{"formula": "BaCa₂Sc₄O₉", "sg": "R3̄m", "xc": "mBEEF", "hole mass (harmonic mean over directions) [m_e]": 1.455}
{"formula": "ordered SrSe₁.₅S₁.₅", "sg": "P1", "xc": "mTASK", "hole mass (harmonic mean over directions) [m_e]": 0.847}
{"formula": "CuCd₂InS₄", "sg": "I4̄2m", "xc": "mTASK", "hole mass (harmonic mean over directions) [m_e]": 0.768}
{"formula": "CdPb₃Te₄", "sg": "Pmm2", "xc": "r2SCAN meta-GGA", "hole mass (harmonic mean over directions) [m_e]": 0.120}
{"formula": "GePtO₄", "sg": "I4₁md", "xc": "SCAN", "hole mass (harmonic mean over directions) [m_e]": 1.803}
{"formula": "K₂LiScI₆", "sg": "I4/m", "xc": "BEEF-vdW", "remark": "doubtful", "hole mass (harmonic mean over directions) [m_e]": 1.599}
{"formula": "K₂CaTe₂", "sg": "Ibam", "xc": "r2SCAN meta-GGA", "hole mass (harmonic mean over directions) [m_e]": 1.596}
{"formula": "PdSeO₃", "sg": "C2/m", "case": "sheet, 1 ML", "xc": "r2SCAN+rVV10", "hole mass (harmonic mean over directions) [m_e]": 1.083}